First-principles data

La2MnHfO6 (P21/c), temperature: 300
functional: r²SCAN+U
four-phonon scattering fraction for heat-carrying modes at 300 K from the Boltzmann transport equation with r2SCAN+U: 8.4 %
MFP above which phonons contribute half of κ$_L$ at 300 K from the Boltzmann transport equation with r²SCAN+U: 35.9 nm